First-principles data

Compound	Space group	Functional	Result
PdAu2CdZn4	R-3m, no. 166	PET-OMat-S (machine-learned potential)	unit-cell volume (hexagonal axes, 24 atoms) 389.7 Å³; volume per atom 16.24 Å³
MoCr	Fd-3m, no. 227	r²SCAN	unit-cell volume (16 atoms) 217.0 Å³
hexagonal perovskite BaNiO3	-	vdW-DF3-opt2	unit-cell volume 132.3 Å³; number of formula units Z 2
Lu4Sn3GeO14	R-3m, no. 166	PBEsol	unit-cell volume (hexagonal axes) 793.2 Å³; number of formula units Z 3